[DFT-HSE06] Ti3RhCo2 [No. 123]: density of states within about 0.4 eV of the Fermi level = 0.490 states/eV per atom, spin polarisation near the Fermi level = 45.44 %
[DFT-r2SCAN] Sc8P3NS3 [No. 166]: permittivity at 633 nm (ε1) = 2.1, permittivity at 633 nm (ε2) = 5.0
[DFT-r2SCAN] ZrMn6GaSn5 [No. 187], (10-10) surface plane, ZrMn2Sn2-terminated, with GaSn beneath and, on the other side, terminated by 2 Sn, with 4 Mn beneath: mean surface energy = 1.04 J/m², mean tensile surface stress averaged over directions = 1.3 N/m
[r2SCAN+rVV10] Ba3Zn2Sb2As2 [No. 12]: absorption of a small sphere in water (400 to 700 nm) = 8.0 μm²/μm³, absorption of a small sphere in water (700 to 1350 nm) = 1.5 μm²/μm³
[r2SCAN+rVV10] OsC6N4H8Cl4 [No. 2]: hole mass (at 4° from [101]) = 12 m_e
[DFT-HSE06] ZnHCl [No. 14]: calculated band gap = 5.13 eV
[DFT-r2SCAN] kappa-phase Zr9Mo4B: shear modulus = 47.6 GPa, Young's modulus = 128 GPa, Poisson ratio = 0.34, density = 7.30 g/cm³, hydrostatic bulk modulus = 136 GPa, universal anisotropy index = 0.09
[r2SCAN+rVV10] Hg2Mo3I7Br [P-1]: density = 6.33 g/cm³, energy above competing phases = 10 meV/atom, cohesive energy = 2.82 eV/atom
[r2SCAN+rVV10] C9H10ClNO3S [No. 2]: volume = 10.1 Å³/atom
[DFT-r2SCAN] Cr4BC [No. 97], ε_biax = +0.8% in the (001) plane: lattice constant a = 5.070 Å, lattice constant c = 4.234 Å, density = 7.043 g/cm³, mean distance to the nearest neighbour = 2.148 Å, shortest distance from Cr to its first shell of neighbours = 2.163 Å, longest distance from Cr to its first shell of neighbours = 2.717 Å
[r2SCAN+rVV10] a-SiO2–PbO (48 mol% SiO2, 52 mol% PbO) (remark: a learned potential made the glass): Cahill-Pohl minimum thermal conductivity at 300 K = 0.52 W/(m K), Cahill-Pohl minimum thermal conductivity at high temperature = 0.54 W/(m K), longitudinal speed of sound = 2.99 km/s, transverse speed of sound = 1.64 km/s
[r2SCAN shifted to the HSE06 gap] PtSO4 [No. 15]: onset of direct absorption at 1 per μm = 3.84 eV, calculated onset above band gap = 0.18 eV, onset of direct absorption at 10 per μm = 4.11 eV, direct absorption at 589 nm = 0.00 per μm, efficiency of an ideal solar cell 0.5 μm thick by direct absorption = 0.3 %